{"formula": "SrMg8Zn4", "sg": "I4/mmm, no. 139", "xc": "DFT (r2SCAN)", "energy above hull [meV/atom]": 5, "cohesive energy [eV/atom]": 1.76, "states at Fermi level [per eV per atom]": 0.34, "unenhanced Sommerfeld coefficient [mJ/(mol K²)]": 10.3, "density [g/cm³]": 3.35}
{"formula": "UTe2Cl", "sg": "Cmcm, no. 63", "xc": "r²SCAN+rVV10", "energy above hull [meV/atom]": 140, "cohesive energy [eV/atom]": 4.27, "states at Fermi level [per eV per atom]": 0.24, "unenhanced Sommerfeld coefficient [mJ/(mol K²)]": 2.24, "density [g/cm³]": 7.47, "formation energy with spin-orbit coupling [eV/atom]": -1.157}